r2SCAN+rVV10 run on RbPo (space group Pbam) finished: hole mass (along c) = 0.30 m_e, hole mass (along b) = 0.79 m_e, hole mass (along a) = 1.1 m_e
r2SCAN+rVV10 run on C34H22N4O8 (space group P-1) finished: hole mass (at 12° from a) = 7.0 m_e, hole mass (at 4° from b) = 33 m_e
r2SCAN+U run on SrGdCoO4 (strontium gadolinium cobalt oxide) (space group I4mm) finished: hole mass (in the ab plane) = 3.3 m_e, hole mass (along c) = 15 m_e
r2SCAN+U run on Cs2NaCoO4 (cesium sodium cobalt oxide) (space group P21/m) finished: hole mass (along b) = 2.5 m_e, hole mass (at 14° from [10−1]) = 15 m_e, hole mass (at 3° from [101]) = 30 m_e
r²SCAN run on MgNb2Ir3Sb3 (space group Cc) finished: hole mass (at 8° from the normal to the ab plane) = 0.79 m_e, hole mass (at 8° from a) = 4.8 m_e, hole mass (along b) = 7.4 m_e
r2SCAN+rVV10 run on Li3LaTe3 (lithium lanthanum telluride) (space group R-3) finished: hole mass (in the ab plane) = 1.6 m_e, hole mass (along c) = 0.48 m_e
r2SCAN+U run on Ti15VO24 (space group P1) finished: hole mass (along a) = 12 m_e
r²SCAN run on YOF (space group Pbca) finished: hole mass (along a) = 0.76 m_e, hole mass (along c) = 3.6 m_e, hole mass (along b) = 24 m_e
r2SCAN+rVV10 run on C8H20AuF6N4P (space group C2/m) finished: hole mass (along b) = 2.3 m_e, hole mass (along a) = 8.2 m_e
r2SCAN+rVV10 run on GeClF (space group P1) finished: hole mass (at 19° from b) = 1.2 m_e, hole mass (at 18° from [10−1]) = 3.2 m_e, hole mass (at 22° from the normal to the bc plane) = 11 m_e
r²SCAN run on thortveitite-type Sc2Ge2O7 finished: hole mass (at 2° from a) = 4.1 m_e, hole mass (at 2° from the normal to the ab plane) = 8.7 m_e, hole mass (along b) = 10 m_e
r2SCAN+rVV10 run on RbTlMgBr6 (rubidium thallium magnesium bromide) (space group P312) finished: hole mass (in the ab plane) = 2.9 m_e, hole mass (along c) = 46 m_e
r²SCAN run on BaZnAm2O5 (barium zinc americium oxide) (space group I4/mcm) finished: hole mass (in the ab plane) = 1.5 m_e, hole mass (along c) = 23 m_e
r²SCAN run on Li2MnHfS4 (lithium manganese hafnium sulfide) (space group P2/m) finished: hole mass (along b) = 0.60 m_e, hole mass (along [101]) = 0.79 m_e, hole mass (along [10−1]) = 6.8 m_e
r²SCAN run on CdAl2SiO6 (space group C2/c) finished: hole mass (at 16° from [10−1]) = 7.7 m_e, hole mass (at 10° from [101]) = 15 m_e, hole mass (along b) = 45 m_e
r2SCAN+rVV10 run on Rb2ZnSe2 (space group Ibam) finished: hole mass (along a) = 1.7 m_e, hole mass (along c) = 2.3 m_e, hole mass (along b) = 7.5 m_e